Calculations on tetragonal RaZn$_2$O$_3$ [I4/mmm, tetragonal] with r2SCAN yield a unit cell volume of 166.2 Å³ and a number of atoms in the cell of 12.
Calculations on GdIn13Se21 [P3] with r2SCAN+rVV10 yield a cell volume (Z = 1) of 923.6 Å³.
With PET-OMAD-S (machine-learned potential), we obtain for rhombohedral Li$_8$TiO$_6$ [R$\bar{3}$, rhombohedral] a cell volume (hexagonal axes) of 367.6 Å³ and a number of formula units Z of 3.
With r2SCAN+U, we obtain for triclinic Sr$_{15}$Cu$_8$Ir$_8$VO$_{48}$ [P1, triclinic] a volume of the conventional unit cell (80 atoms) of 995.2 Å³.
With HSE06, we obtain for SrPd2As2 [I4/mmm] a conventional cell volume of 196.7 Å³ and a number of atoms in the cell of 10.
Calculations on fluorite-type titanium hydride with PBEsol yield a unit-cell volume (12 atoms) of 83.76 Å³ and a volume per atom of 6.980 Å³.
With r2SCAN, we obtain for orthorhombic NbWAgCu [Pmm2, orthorhombic] a unit cell volume of 62.51 Å³, a number of formula units Z of 1 and a volume per atom of 15.63 Å³.
With PBEsol, we obtain for monoclinic In$_3$BAs$_3$Sb [Pm, monoclinic] a conventional cell volume (Z = 1) of 204.3 Å³ and a volume per atom of 25.54 Å³.
With r2SCAN, we obtain for CaMgNH [I-4m2] a cell volume V of 213.6 Å³ and a number of atoms in the cell of 16.
With GAM, we obtain for orthorhombic Ca$_3$SiO [Imma, orthorhombic] a unit cell volume (20 atoms) of 422.7 Å³ and a volume per atom of 21.14 Å³.
Calculations on trigonal Na$_4$Ca$_2$H [P$\bar{3}$m1, trigonal] with r2SCAN+rVV10 yield a conventional cell volume of 227.2 Å³ and a number of atoms in the cell of 7.
With HSE06, we obtain for TiCuAl6 [P4/mmm] a cell volume (8 atoms) of 122.9 Å³.
With PET-MAD-S 1.6 (machine-learned potential), we obtain for trigonal HfVMo$_2$N$_4$ [P3m1, trigonal] a volume of the conventional unit cell of 81.22 Å³, a number of atoms in the cell of 8 and a volume per atom of 10.15 Å³.
Calculations on rhombohedral NaSn$_2$(AsO$_4$)$_3$ [R$\bar{3}$, rhombohedral] with r2SCAN+rVV10 yield a cell volume V (hexagonal axes) of 1515 Å³, a number of formula units Z of 6 and a volume per atom of 14.03 Å³.
With r2SCAN, we obtain for cubic PtGeTe [P2$_1$3, cubic] a cell volume V of 249.6 Å³ and a number of formula units Z of 4.
With r2SCAN, we obtain for tetragonal CrGa$_2$ [P4/mmm, tetragonal] a cell volume V of 48.21 Å³ and a number of atoms in the cell of 3.
Calculations on cubic OsIrAl$_2$ [Fm$\bar{3}$m, cubic] with r2SCAN yield a unit cell volume of 214.4 Å³ and a number of formula units Z of 4.
Calculations on orthorhombic HfSi$_2$O$_6$ [C222, orthorhombic] with MACE-MPA-0 (machine-learned potential) yield a volume of the conventional unit cell (18 atoms) of 307.6 Å³.
With HSEsol, we obtain for cotunnite-type strontium hydride a unit cell volume (12 atoms) of 172.1 Å³.
With PET-OMAD-S (machine-learned potential), we obtain for rhombohedral CdPbTe$_2$ [R$\bar{3}$m, rhombohedral] a cell volume V (hexagonal axes, Z = 3) of 359.3 Å³.
With PBEsol, we obtain for simple cubic bismuth [Pm$\bar{3}$m, cubic] a cell volume V (1 atom) of 33.39 Å³ and a volume per atom of 33.39 Å³.
With r2SCAN+rVV10, we obtain for triclinic C$_{14}$H$_{12}$INTe [P$\bar{1}$, triclinic] a cell volume V of 673.4 Å³ and a number of atoms in the cell of 58.
With PBEsol, we obtain for orthorhombic ruthenium tetraphosphide [C222$_1$, orthorhombic] a cell volume of 304.8 Å³, a number of formula units Z of 4 and a volume per atom of 15.24 Å³.
Calculations on triclinic Li$_4$Ta$_7$PoO$_{22}$ [P1, triclinic] with r2SCANh yield a unit cell volume (68 atoms) of 831.6 Å³.